compound & symmetry & theory & remark & formation enthalpy [eV per atom] & observed \\
\hline
cubic Cr$_3$S$_4$ & Fd-3m, cubic & r2SCAN & - & -0.99 & Cr3S4 (brezinaite, C2/m): formation enthalpy = -599.2 kJ/mol (298.15 K) \\
monoclinic Ti$_5$FeN$_6$ & C2/m, monoclinic & r2SCAN & not the ground state & -1.64 & - \\
tetragonal K$_2$Ba$_2$SbBi & P4mm, tetragonal & BLYP & - & -0.79 & - \\
orthorhombic Hf$_2$PbGeO$_8$ & Cmmm, orthorhombic & PBEsol & - & -2.45 & - \\